First-principles data

[r2SCAN+rVV10] Ga7 In1 Sb8 (No. 216): shortest Ga–Sb distance = 2.64 angstrom, shortest In–Sb distance = 2.76 angstrom
[r²SCAN] Ba1 Ca1 Cu1 Ge1 Si2 (No. 69): shortest Cu–Si distance = 2.30 angstrom, shortest Ge–Si distance = 2.44 angstrom, shortest Ca–Ge distance = 3.27 angstrom, shortest Ba–Ge distance = 3.37 angstrom
[r2SCAN+rVV10] Ag3 Ba1 Sb2 (No. 12): shortest Ag–Sb distance = 2.78 angstrom, shortest Ba–Sb distance = 3.53 angstrom
[r2SCAN+rVV10] Ca1 F1 (No. 129): shortest Ca–F distance = 2.32 angstrom
[r²SCAN] Ba2 Pt2 Sr1 (No. 127): shortest Sr–Pt distance = 3.23 angstrom, shortest Ba–Pt distance = 3.24 angstrom
[r²SCAN] Hf2 N4 Sc1 Zr1 (No. 10): shortest Hf–N distance = 2.24 angstrom, shortest Sc–N distance = 2.27 angstrom, shortest Zr–N distance = 2.29 angstrom
[r²SCAN] Ir1 K1 N2 Na2 (No. 58): shortest Ir–N distance = 1.78 angstrom, shortest Na–N distance = 2.38 angstrom, shortest K–N distance = 2.99 angstrom
[r²SCAN] NiRhIr2 (C2/m): shortest Ir–Ir distance = 2.63 angstrom, shortest Ni–Ir distance = 2.64 angstrom, shortest Rh–Ir distance = 2.66 angstrom
[r²SCAN] Na2Ca(SO4)2 (C2/c): shortest S–O distance = 1.48 angstrom, shortest Ca–O distance = 2.33 angstrom, shortest Na–O distance = 2.33 angstrom
[r2SCAN+rVV10] BaSr3S4 (Cmmm): shortest Sr–S distance = 3.00 angstrom, shortest Ba–S distance = 3.12 angstrom
[r2SCAN+U] F1 Mn4 O7 (No. 7): shortest Mn–O distance = 1.83 angstrom, shortest Mn–F distance = 1.98 angstrom
[r²SCAN] Co2 Sc2 V1 (No. 15): shortest V–Co distance = 2.31 angstrom, shortest Sc–Co distance = 2.74 angstrom
[r²SCAN] ilmenite AgSbO3 (No. 148): shortest Sb–O distance = 1.99 angstrom, shortest Ag–O distance = 2.39 angstrom
[r²SCAN] Al1 Pt1 Zr1 (No. 190): shortest Pt–Al distance = 2.58 angstrom, shortest Zr–Pt distance = 2.80 angstrom
[r²SCAN] GdCo2In (Pmma): shortest Co–Co distance = 2.44 angstrom, shortest Gd–Co distance = 2.73 angstrom, shortest Co–In distance = 2.81 angstrom
[r²SCAN] Cu1 Mn1 Se2 (No. 115): shortest Cu–Se distance = 2.39 angstrom, shortest Mn–Se distance = 2.48 angstrom